DFT results

Q: What does r2SCAN+rVV10 give for Cs2Cd3Te4 (space group Ibam, No. 72)?
A: The lowest hole effective mass in any crystal direction is 0.35 m0, the highest hole effective mass in any crystal direction is 2.18 m0, the hole DOS mass is 1.11 m0, the separation ΔE between the top valence band and the next lower band at the hole band edge is 0.12 eV, the smallest energy separation to the next band among states near the valence band maximum is 0.03 eV and the energy separation between the VBM and the opposite-spin valence band edge is 0.00 eV.